Simulation summary

LDA run on AlB₅N₆ (No. 38) (remark: doubtful) finished: hole effective mass (harmonic mean over directions) = 1.129 m_e
PBEsol run on CsCl-type rubidium iodide (No. 221) finished: hole effective mass (harmonic mean over directions) = 0.820 m_e, Voigt–Reuss–Hill shear modulus = 7.80 GPa, Hill Young's modulus EH = 19.68 GPa, elastic stiffness constant C11 = 29.99 GPa, elastic stiffness constant C12 = 5.60 GPa [experimental value: RbI (Fm-3m): Young's modulus 13 GPa (polycrystal, 298 K); RbI (NaCl structure, Fm-3m): shear modulus 5.03 GPa (polycrystal, 298 K, Voigt-Reuss-Hill average of single-crystal constants, from single-crystal elastic constants)]
SCAN run on KZnAs (No. 187) finished: hole effective mass (harmonic mean over directions) = 0.170 m_e
PBEsol run on Al₃P₂Sb (No. 119) (remark: doubtful) finished: hole effective mass (harmonic mean over directions) = 0.272 m_e
PBE+U run on zinc-blende ZnTe, 2 GPa finished: hole effective mass (harmonic mean over directions) = 0.215 m_e [experimental value: ZnTe (F-43m) at ambient pressure: hole mass 0.68 m_e]
r²SCAN+D3(BJ) run on HgZnSe2 (P3m1) finished: hole effective mass (harmonic mean over directions) = 0.124 m_e
GFN1-xTB (tight binding) run on zinc-blende SiGe (F-43m), +1% biaxial strain in the (001) plane (remark: doubtful: the gap is so narrow that the bands may be inverted) finished: hole effective mass (harmonic mean over directions) = 0.205 m_e
revPBE+D3(BJ) run on In₃GaS₄ (No. 156) finished: hole effective mass (harmonic mean over directions) = 0.315 m_e
PBEsol run on KNa₃I₄ (No. 221) finished: hole effective mass (harmonic mean over directions) = 0.791 m_e, Voigt–Reuss–Hill shear modulus = 7.99 GPa, Hill Young's modulus EH = 20.48 GPa, maximum phonon frequency at Γ (simulation cell) = 155.0 1/cm, mixing enthalpy with respect to Fm3̄m NaI and Fm3̄m KI = 24.41 meV per atom, isotropic Poisson ratio (VRH) = 0.281
PBE run on zinc-blende aluminum arsenide, (111) biaxial strain, ε = -2% finished: hole effective mass (harmonic mean over directions) = 0.247 m_e, total energy per atom referenced to zero strain = 9.361 meV per atom, ⟨σ∥⟩ (tension positive) = -3.273 GPa
r2SCAN run on HfSiC2 (R3m), -2% uniaxial strain along [0001] (remark: doubtful) finished: hole effective mass (harmonic mean over directions) = 1.408 m_e
PBE run on BaSrHf₂O₆ (No. 44) (remark: doubtful) finished: hole effective mass (harmonic mean over directions) = 2.172 m_e